First-principles data

compound & space group & case & method & remark & lowest plasmon energy ħω_p (highest-conductivity or averaged polarization) [eV] \\
\hline
Zr3C2Cl2 & P-3m1 & wavelength: 555, thickness: 200 & PBEsol, for the best-conducting or the mean polarisation & above a zero of ε1 at 1.86 eV that is too damped to count & 20.28 \\
Sc2Sn5 & Pmmn & - & r2SCAN, for the best-conducting or the mean polarisation & - & 14.26 \\
ZrTaN$_{2}$ & P4/mmm & - & r2SCAN, for the best-conducting or the mean polarisation & - & 3.92 \\
Y$_{9}$Mg$_{4}$Co & P6$_{3}$/mmc & - & r2SCAN, for the best-conducting or the mean polarisation & above a zero of ε1 at 0.14 eV that is too damped to count & 11.80 \\
NiZnAl$_{4}$ & I4$_{1}$/amd & wavelength: 633, thickness: 10 & r2SCAN, for the best-conducting or the mean polarisation & above a zero of ε1 at 1.83 eV that is too damped to count & 16.06 \\
Ag$_{2}$TeSe$_{2}$ & C2/m & - & r2SCAN+rVV10, for the best-conducting or the mean polarisation & above a zero of ε1 at 0.69 eV that is too damped to count & 13.93 \\
CrB-type ZrAl & Cmcm & - & r2SCAN, for the best-conducting or the mean polarisation & above a zero of ε1 at 2.79 eV that is too damped to count & 16.23 \\